Calculated properties

compound	symmetry	method	result
cubic TiAg₃	#221	PBEsol	unit cell volume (Z = 1) 67.94 Å³
In6As3SbP2	P31m	SevenNet-l3i5 (machine-learned potential)	unit cell volume 354.1 Å³; number of formula units Z 1
tetragonal Sc₂HfGe₂	#127	r2SCAN	unit cell volume (Z = 2) 196.9 Å³
triclinic Fe₃In₂Si₃	#2	r2SCAN	unit cell volume 222.3 Å³; number of formula units Z 2